Computed values

compound, symmetry, method, me* [m_0]
Ba2Sr3Sb4, P2_1/c, r²SCAN+rVV10, 0.86
Pb2MnPuO6, C2/m, r²SCAN+U, 6.20
SnTeS4, C2/m, r²SCAN+rVV10, 0.50
ordered Cs1.5K0.5MoS4, P-3m1, r²SCAN+rVV10, 2.00